Simulation summary

- Cu2ZnSnS4 [I-4]: B3LYP calculated energy band gap 1.5 eV